Calculated properties

We ran r²SCAN+U on bismuth iron niobium oxide (Bi6FeNb3O18) (space group P1) and found that its elastic modulus c24 is -4.7 GPa, its elastic modulus c25 is -3.6 GPa, its elastic modulus c26 is 1.9 GPa, its elastic modulus c34 is -3.8 GPa, its elastic modulus c35 is 2.2 GPa and its elastic modulus c36 is 3.8 GPa.
When Sc3Ga3Al intermetallic (space group C2/m) is calculated with DFT-r2SCAN, the elastic modulus c11 is 157 GPa, the elastic modulus c12 is 63.1 GPa, the elastic modulus c13 is 42.6 GPa, the elastic modulus c22 is 139 GPa, the elastic modulus c23 is 62.3 GPa and the elastic modulus c33 is 147 GPa.
When Y3Pd12Bi (space group P4/mmm) is calculated with DFT-r2SCAN, the elastic modulus c11 is 198 GPa, the elastic modulus c12 is 109 GPa, the elastic modulus c13 is 112 GPa, the elastic modulus c33 is 193 GPa, the elastic modulus c44 is 68.9 GPa and the elastic modulus c66 is 65.4 GPa.
When barium telluride (Ba4Te3) (space group R-3m) is calculated with r²SCAN+rVV10, the elastic modulus c11 is 37.1 GPa, the elastic modulus c12 is 15.9 GPa, the elastic modulus c13 is 15.4 GPa, the elastic modulus c33 is 38.6 GPa, the elastic modulus c44 is 7.7 GPa and the elastic modulus c14 is -1.2 GPa.
When strontium palladium copper silicide (SrPdCuSi2) (space group I-4m2) is calculated with DFT-r2SCAN, the elastic modulus c11 is 171 GPa, the elastic modulus c12 is 49.5 GPa, the elastic modulus c13 is 72.4 GPa, the elastic modulus c33 is 154 GPa, the elastic modulus c44 is 61.2 GPa and the elastic modulus c66 is 41.7 GPa.
We ran r²SCAN+rVV10 on CaSn2F6 (space group P-1) and found that its elastic modulus c45 is -2.4 GPa, its elastic modulus c46 is -3.3 GPa and its elastic modulus c56 is -0.3 GPa.
When CaMg2Al2N4 (space group Cm) is calculated with DFT-r2SCAN, the elastic modulus c11 is 229 GPa, the elastic modulus c12 is 74.5 GPa, the elastic modulus c13 is 104 GPa, the elastic modulus c22 is 290 GPa, the elastic modulus c23 is 72.1 GPa and the elastic modulus c33 is 235 GPa.
We ran DFT-r2SCAN on Y2ScRhAl3Ge2 (space group Amm2) and found that its elastic modulus c11 is 202 GPa, its elastic modulus c12 is 71.8 GPa, its elastic modulus c13 is 62.9 GPa, its elastic modulus c22 is 168 GPa, its elastic modulus c23 is 54.9 GPa and its elastic modulus c33 is 188 GPa.
We ran DFT-r2SCAN on BaCa2Mg intermetallic (space group P4mm) and found that its elastic modulus c11 is 24.6 GPa, its elastic modulus c12 is 11.7 GPa, its elastic modulus c13 is 14.9 GPa, its elastic modulus c33 is 16.7 GPa, its elastic modulus c44 is 14.4 GPa and its elastic modulus c66 is 17.9 GPa.
We ran r²SCAN+rVV10 on indium selenide (InSe) (space group Pmmn) and found that its elastic modulus c44 is 25.7 GPa, its elastic modulus c55 is 16.5 GPa and its elastic modulus c66 is 16.3 GPa.
We ran DFT-r2SCAN on lithium indium rhodium oxide (LiInRh4O8) (space group F-43m) and found that its elastic modulus c11 is 215 GPa, its elastic modulus c12 is 140 GPa and its elastic modulus c44 is 58.3 GPa.
When strontium ruthenium oxide (Sr4RuO6) (space group R-3c) is calculated with DFT-r2SCAN, the elastic modulus c11 is 167 GPa, the elastic modulus c12 is 70.8 GPa, the elastic modulus c13 is 63.1 GPa, the elastic modulus c33 is 235 GPa, the elastic modulus c44 is 55.9 GPa and the elastic modulus c14 is 3.7 GPa.